| compound | symmetry | theory | volume of the unit cell (12 atoms) [Å³] |
|---|---|---|---|
| AlPTe4 | P-42c | r2SCAN+rVV10 | 416.5 |